Formula  Symmetry  Method  Result
RhSn4  Ccce  r2SCAN meta-GGA  convex hull distance ΔE_hull 41 meV per atom; cohesive energy Ec 3.90 eV atom⁻¹; electronic DOS g(EF) 0.40 per eV per atom; bare linear specific-heat coefficient γb 4.65 mJ/(mol K²); theoretical density 8.26 g/cm3; formation energy per atom including spin-orbit coupling -0.199 eV atom⁻¹
Ni2Sn3Y2  Cmcm  r2SCAN meta-GGA  convex hull distance ΔE_hull 62 meV per atom; cohesive energy Ec 4.49 eV atom⁻¹; electronic DOS g(EF) 0.48 per eV per atom; bare linear specific-heat coefficient γb 7.98 mJ/(mol K²); theoretical density 7.30 g/cm3; formation energy per atom including spin-orbit coupling -0.585 eV atom⁻¹
Sc2Co4Ga3  Cmce  r2SCAN meta-GGA  convex hull distance ΔE_hull 80 meV per atom; cohesive energy Ec 4.27 eV atom⁻¹; electronic DOS g(EF) 0.48 per eV per atom; bare linear specific-heat coefficient γb 10.17 mJ/(mol K²); theoretical density 6.85 g/cm3
CaScB12  P4/mmm  r2SCAN meta-GGA  convex hull distance ΔE_hull 70 meV per atom; cohesive energy Ec 6.11 eV atom⁻¹; electronic DOS g(EF) 0.10 per eV per atom; bare linear specific-heat coefficient γb 3.2 mJ/(mol K²); theoretical density 2.60 g/cm3
TaNb6Mo2  C2/m  r2SCAN meta-GGA  convex hull distance ΔE_hull 5 meV per atom; cohesive energy Ec 6.50 eV atom⁻¹; electronic DOS g(EF) 1.03 per eV per atom; bare linear specific-heat coefficient γb 21.78 mJ/(mol K²); theoretical density 9.86 g/cm3; formation energy per atom including spin-orbit coupling -0.075 eV atom⁻¹
N3Sc2V4Zn3  C2/c  r2SCAN meta-GGA  convex hull distance ΔE_hull 66 meV per atom; cohesive energy Ec 4.79 eV atom⁻¹; electronic DOS g(EF) 0.52 per eV per atom; bare linear specific-heat coefficient γb 14.6 mJ/(mol K²); theoretical density 5.90 g/cm3
Pd7AuTe2  I4/mmm  r2SCAN meta-GGA  convex hull distance ΔE_hull 44 meV per atom; cohesive energy Ec 3.87 eV atom⁻¹; electronic DOS g(EF) 0.62 per eV per atom; bare linear specific-heat coefficient γb 14.6 mJ/(mol K²); theoretical density 11.02 g/cm3; formation energy per atom including spin-orbit coupling -0.191 eV atom⁻¹
BaInRhSn  R3m  r2SCAN meta-GGA  convex hull distance ΔE_hull 125 meV per atom; cohesive energy Ec 3.84 eV atom⁻¹; electronic DOS g(EF) 0.60 per eV per atom; bare linear specific-heat coefficient γb 5.68 mJ/(mol K²); theoretical density 6.92 g/cm3; formation energy per atom including spin-orbit coupling -0.557 eV atom⁻¹
P3Ti3V2  P63/mcm  r2SCAN meta-GGA  convex hull distance ΔE_hull 100 meV per atom; cohesive energy Ec 5.31 eV atom⁻¹; electronic DOS g(EF) 0.70 per eV per atom; bare linear specific-heat coefficient γb 13.12 mJ/(mol K²); theoretical density 5.19 g/cm3
CuNi3  R-3m  r2SCAN meta-GGA  convex hull distance ΔE_hull 123 meV per atom; cohesive energy Ec 4.34 eV atom⁻¹; electronic DOS g(EF) 1.02 per eV per atom; bare linear specific-heat coefficient γb 9.64 mJ/(mol K²); theoretical density 9.25 g/cm3
Ba2Pd6AgSi  C2/m  r2SCAN meta-GGA  convex hull distance ΔE_hull 53 meV per atom; cohesive energy Ec 4.17 eV atom⁻¹; electronic DOS g(EF) 0.34 per eV per atom; bare linear specific-heat coefficient γb 8.1 mJ/(mol K²); theoretical density 7.97 g/cm3
ZrIrCuIn  F-43m  r2SCAN meta-GGA  convex hull distance ΔE_hull 54 meV per atom; cohesive energy Ec 5.27 eV atom⁻¹; electronic DOS g(EF) 0.65 per eV per atom; bare linear specific-heat coefficient γb 6.12 mJ/(mol K²); theoretical density 11.32 g/cm3; formation energy per atom including spin-orbit coupling -0.487 eV atom⁻¹
B4CrV  Immm  r2SCAN meta-GGA  convex hull distance ΔE_hull 18 meV per atom; cohesive energy Ec 6.03 eV atom⁻¹; electronic DOS g(EF) 0.40 per eV per atom; bare linear specific-heat coefficient γb 5.70 mJ/(mol K²); theoretical density 5.14 g/cm3
As2Co2Nd  I4/mmm  r2SCAN meta-GGA  convex hull distance ΔE_hull 65 meV per atom; electronic DOS g(EF) 0.38 per eV per atom; bare linear specific-heat coefficient γb 4.55 mJ/(mol K²); theoretical density 8.29 g/cm3; total magnetization excluding 4f moments 1.86 μB per formula unit
La4N5Nb  I4  r2SCAN meta-GGA  convex hull distance ΔE_hull 38 meV per atom; cohesive energy Ec 6.08 eV atom⁻¹; electronic DOS g(EF) 0.33 per eV per atom; bare linear specific-heat coefficient γb 7.8 mJ/(mol K²); theoretical density 7.07 g/cm3
C2MgO6Rb  C2/c  r2SCAN meta-GGA  convex hull distance ΔE_hull 77 meV per atom; cohesive energy Ec 5.29 eV atom⁻¹; electronic DOS g(EF) 0.13 per eV per atom; bare linear specific-heat coefficient γb 3.0 mJ/(mol K²); theoretical density 2.86 g/cm3
B2Mg3Rh4  P2/m  r2SCAN meta-GGA  convex hull distance ΔE_hull 23 meV per atom; cohesive energy Ec 4.93 eV atom⁻¹; electronic DOS g(EF) 0.30 per eV per atom; bare linear specific-heat coefficient γb 6.48 mJ/(mol K²); theoretical density 7.19 g/cm3
Cs4RbU3O12  Im-3m  r2SCAN meta-GGA  convex hull distance ΔE_hull 58 meV per atom; cohesive energy Ec 5.47 eV atom⁻¹; electronic DOS g(EF) 0.52 per eV per atom; bare linear specific-heat coefficient γb 24.6 mJ/(mol K²); theoretical density 6.80 g/cm3; formation energy per atom including spin-orbit coupling -2.811 eV atom⁻¹
Cs2TmZn3F12  R-3m  r2SCAN meta-GGA  convex hull distance ΔE_hull 11 meV per atom; electronic DOS g(EF) 0.19 per eV per atom; bare linear specific-heat coefficient γb 8.3 mJ/(mol K²); theoretical density 4.83 g/cm3
FeRh2W  P4/mmm  r2SCAN meta-GGA  convex hull distance ΔE_hull 112 meV per atom; cohesive energy Ec 5.99 eV atom⁻¹; electronic DOS g(EF) 0.40 per eV per atom; bare linear specific-heat coefficient γb 3.80 mJ/(mol K²); theoretical density 13.48 g/cm3; formation energy per atom including spin-orbit coupling -0.106 eV atom⁻¹
NiPt4CuGa2  P4/mmm  r2SCAN meta-GGA  convex hull distance ΔE_hull 46 meV per atom; cohesive energy Ec 5.07 eV atom⁻¹; electronic DOS g(EF) 0.45 per eV per atom; bare linear specific-heat coefficient γb 8.56 mJ/(mol K²); theoretical density 15.58 g/cm3; formation energy per atom including spin-orbit coupling -0.420 eV atom⁻¹
CFeMgRu2  P4/mmm  r2SCAN meta-GGA  convex hull distance ΔE_hull 61 meV per atom; cohesive energy Ec 5.30 eV atom⁻¹; electronic DOS g(EF) 0.75 per eV per atom; bare linear specific-heat coefficient γb 8.80 mJ/(mol K²); theoretical density 7.75 g/cm3
YPdBC  P4/nmm  r2SCAN meta-GGA  convex hull distance ΔE_hull 52 meV per atom; cohesive energy Ec 6.13 eV atom⁻¹; electronic DOS g(EF) 0.19 per eV per atom; bare linear specific-heat coefficient γb 1.80 mJ/(mol K²); theoretical density 6.67 g/cm3
AgLa2Si3  Fmmm  r2SCAN meta-GGA  convex hull distance ΔE_hull 0.0 meV per atom; cohesive energy Ec 4.87 eV atom⁻¹; electronic DOS g(EF) 0.27 per eV per atom; bare linear specific-heat coefficient γb 3.84 mJ/(mol K²); theoretical density 5.75 g/cm3